{"compound": "NaSrCuF6", "space_group": "P312, trigonal", "method": "r2SCAN meta-GGA", "cell volume [Å³]": 129.6, "number of atoms in the cell": 9}
{"compound": "Ba2TiSiP4", "space_group": "I-42d", "method": "r2SCAN meta-GGA", "cell volume (32 atoms) [Å³]": 1194, "volume per atom [Å³]": 37.32}
{"compound": "Sc3FeIn", "space_group": "Pm-3m, cubic", "method": "DFT (PBEsol)", "cell volume (5 atoms) [Å³]": 107.5}
{"compound": "CaTiF6", "space_group": "Fm-3m", "method": "DFT (PBEsol)", "cell volume [Å³]": 558.0, "number of atoms in the cell": 32}